- KCrW<sub>2</sub>O<sub>8</sub> (#164): HSE computed minimum direct band gap 4.84 eV, computed E<sub>g</sub> (with SOC) 4.62 eV
- CsPuNbO6 (Imma): r²SCAN electron mass parallel to the b-axis 2.4 m₀, electron effective mass along [100] 7.6 m₀
- LaPtGaN (P4/nmm): r²SCAN mean density of states in a window of roughly ±0.4 eV centred on E<sub>F</sub> 0.301 states/eV per atom
- CaLaTe2 (P4/mmm): r2SCAN+rVV10 imaginary part of the interband dielectric function at 3 eV 1.7, imaginary part of the interband dielectric function at 5 eV 8.6
- Bi4Ge3O12 (I-43d), Ge vacancy, in the growth that favours it most: r2SCAN with HSE06 band edges defect formation energy ΔH<sub>D</sub>,q (q = +3, E<sub>F</sub> = E<sub>V</sub>) 0.73 eV, defect formation energy ΔH<sub>D</sub>,q (q = +2, E<sub>F</sub> = E<sub>V</sub>) 2.14 eV, defect formation energy ΔH<sub>D</sub>,q (q = +1, E<sub>F</sub> = E<sub>V</sub>) 3.50 eV, defect formation energy ΔH<sub>D</sub>,q (q = 0, E<sub>F</sub> = E<sub>V</sub>) 5.02 eV, defect formation energy ΔH<sub>D</sub>,q (q = -1, E<sub>F</sub> = E<sub>V</sub>) 6.67 eV
- half-Heusler MgPtSn: MACE-MPA-0 (machine-learned potential) atomic volume 21.5 Å³/atom
- Mg4AuGa (R-3m): r²SCAN wavelength of the reflectance dip 540 nm, minimum reflectance of the dip 39 %
- LiFeMo<sub>2</sub>O<sub>8</sub> (#2): r2SCAN+U 44 component of the elastic stiffness tensor in Voigt notation 25.9 GPa, 55 component of the elastic stiffness tensor in Voigt notation 35.2 GPa, 66 component of the elastic stiffness tensor in Voigt notation 28.9 GPa, 14 component of the elastic stiffness tensor in Voigt notation 6.0 GPa, 15 component of the elastic stiffness tensor in Voigt notation 2.6 GPa, 16 component of the elastic stiffness tensor in Voigt notation -5.5 GPa
- LiNb<sub>3</sub>O<sub>8</sub> (#63), Mg<sub>Li</sub> center, growth conditions giving the lowest defect formation energy: r2SCAN with HSE06 band edges (remark: further charges may be stable) defect formation energy ΔH<sub>D</sub>,q (q = +1, E<sub>F</sub> = E<sub>V</sub>) -2.71 eV
- GeBi<sub>2</sub>Te<sub>4</sub>/In2Se3-down heterobilayer: r2SCAN+rVV10 interlayer adhesion energy 13.0 meV/Å^2, interlayer spacing 3.59 angstrom, interfacial dipole 0.000237 eV
- CaIn(PO<sub>4</sub>)<sub>2</sub> (#12): HSE computed band gap in one spin channel 6.07 eV
- BaSrPdGa (#160), under 4 GPa: r²SCAN (remark: without LO-TO splitting) highest Γ-point phonon frequency 200 1/cm
- Ruddlesden–Popper Ba<sub>3</sub>Zr<sub>2</sub>O<sub>7</sub>: r²SCAN computed E<sub>gap</sub> 3.71 eV
- Ag<sub>2</sub>Zn<sub>4</sub>Ga<sub>5</sub> (#12): r²SCAN mean Bader charge on silver atoms -0.32 e, mean Bader charge on zinc atoms 0.13 e, mean Bader charge on gallium atoms 0.03 e
- LaB<sub>2</sub>C<sub>2</sub> (#140), lattice fixed to that of YB<sub>2</sub>C<sub>2</sub>: r²SCAN phonon resistivity ρ<sub>ph</sub> perpendicular to c at T = 300 K 9.425 micro-ohm cm, c-axis electron-phonon resistivity at 300 K 14.72 micro-ohm cm, λ<sub>e</sub>-ph 0.332, electron mean free path λ (300 K) 16.28 nm
- Y<sub>2</sub>FeSi<sub>2</sub> (#71): r2SCAN + SOC magnetocrystalline anisotropy coefficient 0.13 MJ/m³, E<sub>MCA</sub> 0.080 meV per magnetic atom
- LaCu<sub>4</sub>P<sub>3</sub> (#129), (112) surface plane: r²SCAN surface energy σ 0.66 J/m^2
- Y<sub>2</sub>AlSi (#38): r²SCAN compression modulus 79 GPa
- CuBS2 (I-42d), +0.5% uniaxial strain along [110]: r²SCAN lowest zone-centre optic mode frequency (negative when imaginary) 102.3 1/cm, average high-frequency dielectric constant 7.771, polarization-averaged long-wavelength refractive index 2.788
- interface between Ru (0001) and ZrC (110): r2SCAN+rVV10 interfacial separation 1.57 angstrom
- AgPd2Te3 (P-3m1): r²SCAN real part of the dielectric function at 633 nm -5.5, imaginary part of the dielectric constant at a wavelength of 633 nm 28
- GaN, Ca<sub>Ga</sub>–V<sub>N</sub> pair: r²SCAN binding energy E<sub>b</sub> (isolated defects minus complex) for Ca<sub>Ga</sub><sup>0</sup> + V<sub>N</sub><sup>2+</sup> ⇌ (Ca<sub>Ga</sub>–V<sub>N</sub>)<sup>2+</sup> 2.09 eV, binding energy E<sub>b</sub> (isolated defects minus complex) for Ca<sub>Ga</sub><sup>0</sup> + V<sub>N</sub><sup>+</sup> ⇌ (Ca<sub>Ga</sub>–V<sub>N</sub>)<sup>+</sup> 1.64 eV, binding energy E<sub>b</sub> (isolated defects minus complex) for Ca<sub>Ga</sub><sup>-</sup> + V<sub>N</sub><sup>+</sup> ⇌ (Ca<sub>Ga</sub>–V<sub>N</sub>)<sup>0</sup> 1.41 eV
- CsRbCaCl<sub>2</sub>Br<sub>2</sub> (#107): GGA-PBEsol average high-frequency dielectric constant 2.779, polarization-averaged long-wavelength refractive index 1.667, extraordinary minus ordinary refractive index 0.015
- Mg<sub>2</sub>Au<sub>8</sub>Ge (#71): r²SCAN real part of the dielectric function at 633 nm -16, imaginary part of the dielectric constant at a wavelength of 633 nm 18